First-principles data

r2SCAN predicts that orthorhombic ordered Zr5.5Ti0.5GeN2Te (Pmm2) has a volume of the conventional unit cell (20 atoms) of 346.0 Å³.

MACE-MPA-0 (machine-learned potential) gives CaMnC2O6 (R-3) a unit-cell volume (hexagonal axes) of 353.1 Å³ and a number of formula units Z of 3.

r2SCANh gives orthorhombic SrCaGe (Pnma) a cell volume V (Z = 4) of 366.2 Å³.

r2SCAN+rVV10 gives monoclinic Cu16Hg7RhSi8Te24S8 (Cm) a unit cell volume of 3194 Å³ and a number of atoms in the cell of 128.

LDA predicts that monoclinic TiMoS4 (P2/m) has a unit cell volume (Z = 1) of 104.3 Å³ and a volume per atom of 17.39 Å³.

r2SCAN predicts that cubic Al (Pm-3n) has a cell volume (8 atoms) of 130.6 Å³.

PBE predicts that hexagonal BaRh2 (P6/mmm) has a conventional cell volume of 77.79 Å³ and a number of atoms in the cell of 3.

PBE predicts that monoclinic CoNiCuSn (P21/m) has a volume of the unit cell (8 atoms) of 107.8 Å³.

HSE06 predicts that monoclinic LiSiON (Cc) has a cell volume of 157.6 Å³ and a number of formula units Z of 4.

r2SCAN+U gives monoclinic FeAu2RhO4 (P2/m) a cell volume V (8 atoms) of 100.6 Å³ and a volume per atom of 12.57 Å³.

r2SCAN predicts that cubic Ti2Co (Fd-3m) has a volume of the conventional unit cell of 1402 Å³ and a number of formula units Z of 32.

PBEsol predicts that trigonal Cs3Bi2Br9 (P-3m1) has a unit cell volume of 531.7 Å³ and a number of formula units Z of 1.

PBEsol gives trigonal Na6S5O (P31m) a unit cell volume (Z = 1) of 249.0 Å³ and a volume per atom of 20.75 Å³.

r2SCAN gives monoclinic KO2 (C2/c) a cell volume V (12 atoms) of 230.0 Å³.

HSE06 gives LiCdAlS3 (Cm) a unit cell volume (Z = 2) of 257.8 Å³.

HSE06+D3 gives tetragonal TlSn2I5 (I4/mcm) a conventional cell volume (32 atoms) of 1108 Å³.